{"compound": "amorphous Zr–Co alloy (74 at.% Zr and 26 at.% Co)", "method": "r2SCAN meta-GGA", "remark": "a learned potential made the glass", "density (d) [g/cm³]": 6.995, "average number of nearest neighbors per atom": 12.373, "avg. bond length [Å]": 3.038, "energy of formation from the elements [eV atom⁻¹]": -0.031}
{"compound": "SrLaSbTe", "space_group": "R3m", "system": "Vac_La center, under the most favorable growth conditions for the defect", "method": "r2SCAN+rVV10 with HSE06 band edges", "remark": "further charges may be stable", "midgap formation energy [eV]": 2.90}
{"compound": "Pb2PtBr8", "space_group": "C2/m", "method": "r2SCAN+rVV10", "average volume of lead atoms by Bader partitioning [Å^3]": 25.1, "average volume of platinum atoms by Bader partitioning [Å^3]": 16.1, "average volume of bromine atoms by Bader partitioning [Å^3]": 35.1}
{"compound": "La₂VAgN", "space_group": "P4/mmm", "method": "r2SCAN meta-GGA", "electric field gradient Vzz at La [×10²¹ V/m²]": -17.5, "La-site field-gradient asymmetry parameter": 0.11, "magnitude of e²qQ/h at the La site [MHz]": 87.0, "highest pure quadrupole resonance frequency of lanthanum [MHz]": 18.6, "electric field gradient Vzz at V [×10²¹ V/m²]": -16.0, "V-site field-gradient asymmetry parameter": 0.00}
{"compound": "YCu₄Al", "space_group": "Cmmm", "system": "(1 3 1) face", "method": "r2SCAN meta-GGA", "surface energy [J/m2]": 1.59}
{"compound": "trigonal Tm₂O₂S(0001) grown on monoclinic Te₂O₅(10-1)", "method": "r2SCAN+rVV10", "work of separation [J/m2]": 0.864, "shortest film–substrate distance [Å]": 2.01, "interface dipole [eV]": -0.627}
{"compound": "tetragonal Ni₂B(211) on top of orthorhombic SrCaGe(001)", "method": "r2SCAN+rVV10 with HSE06 band edges", "remark": "this method failed a lab check: a barrier's change between two metals on one substrate", "electron barrier height [eV]": 0.73, "hole barrier height [eV]": 0.12}
{"compound": "Rh₂FeGa", "space_group": "P4/mmm", "method": "DFT (PBEsol)", "V/N [Å^3/atom]": 13.2}
{"compound": "Ga2Al5", "space_group": "C2/c", "method": "r2SCAN meta-GGA", "ΔEf [eV atom⁻¹]": 0.09}
{"compound": "In₄AsP₃", "space_group": "P-43m", "method": "r2SCAN+rVV10", "ΔEf [eV atom⁻¹]": -0.35}
{"compound": "YWMnSi2", "space_group": "I-4m2", "method": "r2SCAN meta-GGA", "electric field gradient Vzz at Y [×10²¹ V/m²]": -5.52, "Y-site field-gradient asymmetry parameter": 0.00, "electric field gradient Vzz at W [×10²¹ V/m²]": -10.4, "W-site field-gradient asymmetry parameter": 0.00, "electric field gradient Vzz at Mn [×10²¹ V/m²]": 4.64, "Mn-site field-gradient asymmetry parameter": 0.00}
{"compound": "Ag₃Bi₃InS₈", "space_group": "R-3m", "method": "r2SCAN meta-GGA", "bulk modulus B0 [GPa]": 64}